r2SCAN+rVV10 predicts that a random alloy of Cd0.979Sr0.021S (P63mc) has an average Cd–S bond length of 2.54 Å and an average Sr–S bond length of 2.82 Å.